Mg₂Pd₅Hg₂Zn (space group P4/mmm) / PBEsol, quasi-harmonic to first order, at constant pressure, with the electrons' part, if any / PBEsol specific heat at constant pressure at 300 K: 247 J/(mol K)
ZrOsP (space group P6̄2m) / PBEsol, quasi-harmonic to first order, at constant pressure / PBEsol specific heat at constant pressure at 300 K: 70.5 J/(mol K)